Calculations on AlLiRe in #129 with DFT-r2SCAN yield a cell volume V (Z = 2) of 91.50 Å³.

Calculations on Cu2In2STe3 in #5 with DFT-r2SCAN yield a unit cell volume of 444.6 Å³ and a number of formula units Z of 2.

Calculations on AgAl4Pt2Rh in #99 with DFT-r2SCAN yield a unit cell volume of 116.3 Å³ and a number of atoms in the cell of 8.

Calculations on Ba2PdPt2 in #64 with DFT-r2SCAN yield a unit-cell volume of 505.0 Å³ and a number of atoms in the cell of 20.

With DFT-r2SCAN, we obtain for Cu3GeZn in #166 a conventional cell volume (hexagonal axes, Z = 6) of 416.7 Å³.

With MACE-MPA-0 (machine-learned potential), we obtain for GeSc2Te4 in I-4m2 a unit cell volume (14 atoms) of 414.7 Å³.

Calculations on Ag4AuCuIn2 in #25 with SevenNet-0 (machine-learned potential) yield a unit cell volume (8 atoms) of 146.0 Å³.

Calculations on CsGeF3 in R3c with DFT-r2SCAN yield a conventional cell volume (hexagonal axes, 30 atoms) of 643.9 Å³.

With DFT-PBEsol, we obtain for Al3AsInSb3 in #160 a volume of the conventional unit cell (hexagonal axes) of 689.5 Å³ and a number of formula units Z of 3.

Calculations on GeMg4Si in #65 with DFT-r2SCAN yield a unit cell volume of 295.9 Å³ and a number of formula units Z of 2.

Calculations on Al4InRh5 in #123 with DFT-HSE06 yield a unit cell volume of 137.6 Å³ and a number of formula units Z of 1.

With DFT-PBE, we obtain for bcc Fe in #229 a volume of the conventional unit cell of 22.92 Å³, a number of atoms in the cell of 2 and a volume per atom of 11.46 Å³.

Calculations on B4HoMn in #55 with DFT-r2SCAN yield a conventional cell volume of 229.2 Å³ and a number of atoms in the cell of 24.

Calculations on FeGaLa2O6 in #14 with r²SCAN+U yield a volume of the conventional unit cell (20 atoms) of 241.2 Å³.

Calculations on O5WZn3 in #1 with DFT-r2SCAN yield a unit cell volume (Z = 6) of 641.5 Å³.

Calculations on Cl6CrCs2Pb in #87 with r²SCAN+U+rVV10 yield a volume of the conventional unit cell of 602.4 Å³ and a number of atoms in the cell of 20.

With rigid-ion Morse (force field), we obtain for Al2CaO6Ti in #123 a unit cell volume (Z = 1) of 99.94 Å³.

Calculations on AgGe2Zr in #129 with HSE03 yield a cell volume of 144.3 Å³, a number of formula units Z of 2 and a volume per atom of 18.03 Å³.

Calculations on AgCu4In2Ni in #6 with DFT-r2SCAN yield a unit-cell volume of 115.1 Å³ and a number of formula units Z of 1.

Calculations on CoPdTi4 in #65 with DFT-PBEsol yield a cell volume V of 176.2 Å³ and a number of formula units Z of 2.

Calculations on BC4Cu2I2N in #5 with r²SCAN+rVV10 yield a volume of the conventional unit cell of 336.8 Å³ and a number of atoms in the cell of 20.

Calculations on AgScSe2 in #156 with DFT-PBEsol yield a unit cell volume of 91.79 Å³ and a number of formula units Z of 1.

Calculations on Mg4SSe2Te in #38 with SevenNet-l3i5 (machine-learned potential) yield a volume of the unit cell of 442.5 Å³ and a number of formula units Z of 2.

Calculations on Al3As2Ga2Sb3 in #8 with DFT-PBE yield a cell volume V of 548.8 Å³, a number of atoms in the cell of 20 and a volume per atom of 27.44 Å³.

With r²SCAN+U, we obtain for As2Fe2Ga2O9 in #55 a conventional cell volume of 371.7 Å³ and a number of formula units Z of 2.

Calculations on HfSiO4 in P2 with DFT-r2SCAN yield a cell volume (Z = 3) of 331.7 Å³.

With DFT-PBEsol, we obtain for Ga3Hf3Ti2 in #193 a cell volume (Z = 2) of 282.7 Å³.

With DFT-PBEsol, we obtain for C12CdLi in #191 a unit cell volume of 169.3 Å³ and a number of formula units Z of 1.

Calculations on Fe5N in #20 with DFT-r2SCAN yield a cell volume of 264.0 Å³ and a number of formula units Z of 4.

Calculations on H2LiN in #70 with PBE+D3(BJ) yield a unit cell volume of 472.6 Å³, a number of formula units Z of 16 and a volume per atom of 7.384 Å³.

With PET-MAD-S 1.6 (machine-learned potential), we obtain for TiSi2C3 in Pmm2 a unit cell volume (12 atoms) of 134.5 Å³.

With DFT-r2SCAN, we obtain for Al10MgO16 in #160 a conventional cell volume (hexagonal axes, Z = 3) of 750.8 Å³.